{"formula": "La2MgGeO6", "sg": "P21/c", "case": "temperature: 300", "xc": "Boltzmann equation in the hybrid HSE06", "mean phonon thermal conductivity at 300 K from Boltzmann transport with the HSE06 hybrid functional [W m-1 K-1]": 4.28, "HSE06 lattice thermal conductivity along the least conductive direction at 300 K [W m-1 K-1]": 3.76, "ratio of maximum to minimum directional lattice thermal conductivity at 300 K from the Boltzmann transport equation with HSE06": 1.28, "phonon ⟨Γ/ω⟩ at 300 K (HSE06, BTE) [%]": 2.65, "wave-like tunneling fraction of κL at 300 K from the Boltzmann transport equation with HSE06 [%]": 10.86}
{"formula": "ordered WS1.5Te0.5", "sg": "C2/m, monoclinic", "case": "sheet, number of layers: 3", "xc": "rVV10", "remark": "doubtful", "conduction-band effective mass [m₀]": 0.58}
{"formula": "YAuPd4", "sg": "F-43m, cubic", "xc": "hybrid DFT (HSE06)", "remark": "doubtful", "average DOS within approximately ±0.2 eV of the Fermi level [states/eV per atom]": 0.436}
{"formula": "ZnTiF6", "sg": "R-3", "xc": "DFT (r2SCAN)", "hole Fröhlich mass [m₀]": 3.4, "electron effective mass in the Fröhlich model [m₀]": 11}
{"formula": "ZnN", "sg": "F-43m, cubic", "xc": "rVV10", "average volume per atom [A^3/atom]": 12.2}
{"formula": "BaCrF5", "sg": "P2_12_12_1, orthorhombic", "case": "(110)-oriented surface, top layer half a layer of F, then half a layer of F and F, from the bulk band edges", "xc": "hybrid DFT (HSE06)", "E_vac − E_CBM [eV]": 2.63}
{"formula": "CsIn3Br8", "sg": "P-3m1, trigonal", "xc": "r2SCAN+rVV10", "formation energy relative to the convex hull [meV atom⁻¹]": 106, "crystal binding energy relative to isolated atoms [eV per atom]": 2.78, "density [g/cm3]": 3.29}
{"formula": "GdSn22TaO48", "sg": "Cmm2, orthorhombic", "xc": "r2SCANh", "density [g/cm3]": 7.09, "energy relative to competing phases [meV atom⁻¹]": 21}
{"formula": "CaPtZn3", "sg": "Cmcm, orthorhombic", "xc": "DFT (r2SCAN)", "PDOS(EF) of calcium 3d orbitals per eV per atom of Ca": 0.41, "PDOS(EF) of platinum 5d orbitals per eV per atom of Pt": 0.15, "PDOS(EF) of zinc 3d orbitals per eV per atom of Zn": 0.007}
{"formula": "K4Pu3SbTe8", "sg": "R-3m, rhombohedral", "xc": "r2SCAN+rVV10", "EFG Vzz (Sb) [×10²¹ V/m²]": -4.08, "Sb-site field-gradient asymmetry parameter": 0.00, "modulus of the antimony nuclear quadrupole coupling e²Qq/h [MHz]": 53.5, "Sb NQR frequency ν_NQR (highest line) [MHz]": 16.1}
{"formula": "SiO2", "sg": "Cm", "xc": "DFT (r2SCAN)", "highest polar LO phonon frequency [cm⁻¹]": 1259}
{"formula": "VSn2S4Se2", "sg": "C2/m, monoclinic", "xc": "BEEF-vdW", "average DOS within approximately ±0.2 eV of the Fermi level [states/eV per atom]": 0.415, "spin polarization around the Fermi energy [%]": 87.52, "highest spin moment of any atom [Bohr magnetons]": 1.111}
{"formula": "K2Mg2Si2O7", "sg": "P-31m, trigonal", "xc": "DFT (r2SCAN)", "mean K Bader volume [Å^3]": 15.5, "mean Mg Bader volume [Å^3]": 4.7, "mean Si Bader volume [Å^3]": 2.9, "mean O Bader volume [Å^3]": 14.5}
{"formula": "Sr2C3", "sg": "C2/m, monoclinic", "xc": "r2SCAN+rVV10", "net magnetization [Bohr magnetons per atom]": 0.00}
{"formula": "Ca2SiS4", "sg": "Pnma", "xc": "DFT (r2SCAN)", "wavenumber shift per unit pressure of the highest-lying mode [cm-1/GPa]": 7.3, "Grueneisen coefficient of the highest-lying vibrational mode": 0.61, "minimum mode Grüneisen parameter γ_min (ω ≥ 50 cm-1)": -1.4, "incompressibility [GPa]": 45}
{"formula": "K2ZrAs2S6", "sg": "P-3, trigonal", "xc": "DFT (r2SCAN)", "electronic band gap at the r2SCAN level without SOC [eV]": 2.01}
{"formula": "Al4SiO8", "sg": "C2/m, monoclinic", "case": "(001) in-plane biaxial strain of -2.4%", "xc": "rigid-ion Morse (force field)", "strain energy [meV atom⁻¹]": 11.98, "average in-plane stress (tensile positive) [GPa]": -8.393}
{"formula": "ordered Hf0.75Ti0.25Ir", "sg": "Imm2, orthorhombic", "case": "(100)-plane biaxial strain: -1.5%, cell clamped out of plane", "xc": "DFT (r2SCAN)", "lowest zone-center optical phonon frequency (negative if imaginary) [cm⁻¹]": 62.69}
{"formula": "ε-GaSe (0001)/Si (111), coincidence cell 2", "xc": "r2SCAN+rVV10 with HSE06 band edges", "valence band offset (GaSe relative to Si) [eV]": -0.504, "conduction band offset (GaSe relative to Si) [eV]": 0.161, "experiment": "the interface of Si with GaSe: valence band offset = 0.74 eV (in size, amorphous Si on cleaved GaSe, photoemission), conduction band offset = 0.2 eV (GaSe's edge is the higher, amorphous Si on cleaved GaSe, photoemission)"}
{"formula": "PdNb3S6", "sg": "P6322", "xc": "DFT (r2SCAN)", "density of states at the Fermi level [per eV per atom]": 0.71}
{"formula": "Sc6Se5S", "sg": "C2/m, monoclinic", "xc": "DFT (r2SCAN)", "mean net atomic charge of Sc from Bader analysis [e]": 1.57, "mean net atomic charge of Se from Bader analysis [e]": -1.47, "mean net atomic charge of S from Bader analysis [e]": -2.11}
{"formula": "phenakite-type Li2SeO4", "xc": "DFT (r2SCAN)", "formation energy relative to the convex hull [meV atom⁻¹]": 0.0, "crystal binding energy relative to isolated atoms [eV per atom]": 4.00, "density [g/cm3]": 2.99}
{"formula": "MgLu3Y2", "sg": "P4/mmm, tetragonal", "case": "in the MgLa3Y2 lattice", "xc": "PBEsol+SOC", "average DOS within approximately ±0.2 eV of the Fermi level [states/eV per atom]": 1.554}
{"formula": "Nb5MoInSn", "sg": "Pmm2, orthorhombic", "xc": "DFT (r2SCAN)", "formation energy per atom [eV per atom]": -0.12}